{"formula": "Ta6W", "sg": "R-3", "xc": "r2SCAN", "DOS at the Fermi level (SOC included) [per eV per atom]": 1.07, "cohesive energy with SOC [eV/atom]": 7.55}
{"formula": "Sr2PdZn", "sg": "R3m", "xc": "r2SCAN+rVV10", "real permittivity ε′ at 633 nm": -8.6, "ε″(633 nm)": 6.4}